Calculated properties

compound; space group; theory; electron occupation of the 4p subshell per selenium atom; Se 4p-band center vs. E_F (occupied states) [eV]
uranium oxide selenide; P4/nmm; r2SCAN; 4.4; -2.27